Simulation summary

We ran DFT-r2SCAN on Ti<sub>3</sub>B<sub>5</sub>C in #189 and found that its magnetic moment is 0.00 μB/atom. When Ca<sub>3</sub>Th<sub>2</sub>PuAs<sub>6</sub> in #12 is calculated with r2SCAN+rVV10, the magnetic moment is 0.00 μB/atom.